{"formula": "C9H3BCl4F2N2", "sg": "P-1, No. 2", "xc": "r²SCAN+rVV10 shifted to the HSE06 gap", "n (λ = 589 nm, E at 64° to a)": 1.58, "refractive index n at 25° from [010] (λ = 589 nm)": 2.12, "refractive index at 44° from [001] at a wavelength of 589 nm": 4.58}
{"formula": "Zn3Pd5", "sg": "Pbam, No. 55", "xc": "r2SCAN", "plasma frequency ωp [eV]": 3.85, "vF,rms [×10⁵ m/s]": 5.61, "ρλ [×10⁻¹⁶ Ω m²]": 20.3, "min. plasma freq. [eV]": 3.17, "ωp,max [eV]": 4.31, "resistivity scaling figure of merit ρλ for the best axis [×10⁻¹⁶ Ω m²]": 16.8}
{"formula": "Cu2AgLaCa2O6", "sg": "P4/mmm, No. 123", "xc": "r2SCAN", "volumetric mass density [g/cc]": 5.88, "E_hull (compound itself excluded from the hull) [meV per atom]": 164, "cohesive energy [eV/atom]": 4.97, "N(EF) [per eV per atom]": 0.13}
{"formula": "Bi4Mg5Sr", "sg": "P-3m1, No. 164", "case": "mobile electrons", "xc": "HSE06 + spin-orbit coupling", "peak τ-scaled power factor σS²/τ at 600 K [×10¹⁰ W/(m K² s)]": 29, "peak τ-scaled power factor σS²/τ at 900 K [×10¹⁰ W/(m K² s)]": 41}
{"formula": "ordered K0.5Na0.5PbBr3", "sg": "R3, No. 146", "xc": "r²SCAN+rVV10", "ΔE_hull [meV per atom]": 51, "cohesive energy [eV/atom]": 3.07, "volumetric mass density [g/cc]": 4.53, "formation energy per atom including spin-orbit coupling [eV/atom]": -1.298}
{"formula": "NiCaN", "sg": "P4_2/mmc, No. 131", "xc": "optB86b-vdW", "density of states within about 0.2 eV of the Fermi energy [states/eV per atom]": 0.487}
{"formula": "CoCeSb2", "sg": "P4/nmm, No. 129", "xc": "r2SCAN", "CIELAB lightness L*": 75, "CIELAB a*": 3, "CIELAB b* (+ yellow, − blue)": 6, "CIELAB chroma C*": 7}
{"formula": "InK6Te4Cl", "sg": "P6_3mc, No. 186", "case": "300 K", "xc": "r²SCAN+rVV10", "third-order force as a percentage of the second-order force for classical thermal displacements": 27, "percent of heat-carrying phonon scattering due to four-phonon processes": 16, "coherence contribution to lattice thermal conductivity in percent": 35}
{"formula": "ordered Ba0.25Sr0.25Ca0.5NiSi", "sg": "I4mm, No. 107", "xc": "BLYP", "remark": "doubtful: it includes the strain energy of another functional's geometry", "E_f [eV/atom]": -0.47}
{"formula": "Li4GeO4", "sg": "Cmcm, No. 63", "case": "V_{O} center, on the 8f position with (x, y, z) = (0, 0.2, 0.51)", "xc": "HSE06", "remark": "further charges may be stable", "transition level ε(+1/+2) measured from the VBM [eV]": 2.19, "transition level ε(+1/+2) measured down from the CBM [eV]": 4.01, "transition level ε(0/+1) measured from the VBM [eV]": 2.55, "donor ionization energy (0/+1) [eV]": 3.64}
{"formula": "La0.25Y0.75CoO3", "sg": "Pnma, No. 62", "case": "statistically disordered mixed crystal", "xc": "HSE06", "calculated band gap [eV]": 2.74}
{"formula": "scheelite WSrO4", "sg": "I4_1/a, No. 88", "case": "(101) face, film thickness 4.9 Å", "xc": "PBEsol", "VBM depth below vacuum [eV]": 7.00}
{"formula": "MnPt14Pd", "sg": "P4/mmm", "case": "neutral C interstitial, 32-atom cell", "xc": "PBEsol", "density of states within about 0.4 eV of the Fermi energy [states/eV per atom]": 1.226, "spin polarisation near the Fermi level [%]": 6.51, "total spin magnetic moment of the cell [μ_B]": 8.321, "maximum site-projected spin moment [μ_B]": 3.683}
{"formula": "IrUGe2", "sg": "Immm, No. 71", "xc": "r2SCAN", "average U Bader charge [e]": 1.60, "average Ir Bader charge [e]": -1.29, "average Ge Bader charge [e]": -0.15}
{"formula": "Ba2TiSnO6", "sg": "Fm-3m", "case": "Fe on Sn's site", "xc": "r²SCAN with HSE06 band edges", "remark": "further charges may be stable", "transition level ε(+2/+3) measured from the VBM [eV]": 0.80, "transition level ε(+2/+3) measured down from the CBM [eV]": 3.68, "transition level ε(+1/+2) measured from the VBM [eV]": 1.01, "transition level ε(+1/+2) measured down from the CBM [eV]": 3.47}
{"formula": "Y3BaSi2", "sg": "P2_1/m, No. 11", "xc": "r2SCAN", "calculated band gap [eV]": 0.00}
{"formula": "Y3Sb2Se", "sg": "P-3m1, No. 164", "xc": "r²SCAN+rVV10", "plasma frequency ωp [eV]": 3.65, "vF,rms [×10⁵ m/s]": 7.05, "ρλ [×10⁻¹⁶ Ω m²]": 26.6, "min. plasma freq. [eV]": 3.04, "ωp,max [eV]": 3.91, "resistivity scaling figure of merit ρλ for the best axis [×10⁻¹⁶ Ω m²]": 23.3}
{"formula": "IrSb", "sg": "P6_3/mmc, No. 194", "xc": "PBEsol + spin-orbit coupling", "a-axis plasma energy [eV]": 6.2, "ħω_p,c [eV]": 6.1}
{"formula": "CdHg3Sb4As4", "sg": "R3m", "xc": "PBEsol", "V/N [Å^3/atom]": 25.0}
{"formula": "ordered In0.25Al0.75As0.875P0.125", "sg": "P3m1, No. 156", "xc": "r2SCAN", "V/N [Å^3/atom]": 23.9}
{"formula": "Sb2Po2Se", "sg": "R-3m, No. 166", "xc": "r²SCAN+D4", "net spin moment [μB per atom]": 0.00}
{"formula": "Zr7Cu4S16", "sg": "R3m, No. 160", "case": "F_{S} center, Wyckoff position 9b at (0.17, 0.83, 0.26), most favourable chemical potential limit for the defect", "xc": "r²SCAN with HSE06 band edges", "defect formation energy at mid-gap [eV]": 0.07}
{"formula": "ZrHf2Te5Se", "sg": "Cm, No. 8", "xc": "HSE06+D3(BJ)", "E_f [eV/atom]": -1.09}
{"formula": "SrPdO5P", "sg": "C2/c, No. 15", "xc": "r2SCAN", "hyperbolic bandwidth [eV]": 1.02, "avg. Im ε_inter for λ from 800 to 2500 nm": 2.6}